Simulation summary

1. NaAg3Cl6 (#65): r2SCAN+rVV10 real part of the relative permittivity at 633 nm 3.0, imaginary dielectric function ε_2(633 nm) 1.6
2. KSrNb2O6F (#71), hole transport: HSE06 with spin–orbit coupling highest power factor normalised by the relaxation time at 300 K 9.0 ×10¹⁰ W/(m K² s), highest power factor normalised by the relaxation time at 600 K 20 ×10¹⁰ W/(m K² s), highest power factor normalised by the relaxation time at 900 K 32 ×10¹⁰ W/(m K² s)
3. Ba5Sr2MgZn2 (#127): r²SCAN average Ba Bader charge 0.83 e, average Mg Bader charge -1.43 e, average Zn Bader charge -1.60 e
4. CsCdP (P-6m2): r²SCAN mean atomic volume 32.8 A^3/atom
5. 1T-rhodium ditelluride: r2SCAN+rVV10 compressive thermal stress along a per unit temperature rise in a fixed cell at 300 K 2.1 MPa/K, thermal pressure coefficient along the b axis at 300 K 2.1 MPa/K, c-axis thermal pressure coefficient at 300 K 1.9 MPa/K
6. YbCl2 (Pbca): r²SCAN per-axis rms displacement of Yb atoms from equilibrium at 298 K 0.112 angstrom, per-axis rms displacement of Cl atoms from equilibrium at 298 K 0.125 angstrom
7. MgCu4P2 (P42/mnm): r²SCAN crystallographic density D_x 5.97 g/cm³, formation energy ΔE_cp relative to the most competing phases 10 meV/atom, atomisation energy per atom 3.70 eV/atom, density of states at the Fermi level 0.14 per eV per atom
8. MgPd2 (#139): r²SCAN formation enthalpy -0.53 eV/atom
9. LiTaOsPb (F-43m): PBEsol lowest zone-center optical phonon frequency (negative if imaginary) 132.8 1/cm, average high-frequency dielectric constant 23.54, directionally averaged lattice thermal conductivity κ_L at 300 K 7.422 W/(m·K), directionally averaged lattice thermal conductivity at 300 K without isotope scattering 7.447 W/(m·K), n_avg (long-wavelength limit, mean over directions) 4.852, optical anisotropy Δn (n_e − n_o) 0.000
10. amorphous boron-nitrogen (54 at.% B and 46 at.% N, ρ = 2.151 g/cm³): r2SCAN with HSE06's shift (remark: a learned potential made the glass; this method failed a lab check: refractive index) refractive index at 633 nm 2.083
11. pyrochlore-type scandium pyrosilicate, (110) surface plane, outermost layer half a plane of ScSi, subsurface 2 O, from the bulk band edges: HSE06 surface ionization potential 7.54 eV
12. BaHg2O2Cl2 (P4/mbm): r²SCAN electron Fröhlich parameter α_e 2.42, e⁻ polaron binding energy 66 meV, electron polaron mass 0.64 m₀, Frohlich coupling strength for holes 4.11, E_b (hole polaron) 114 meV, polaron-renormalised hole mass 3.2 m₀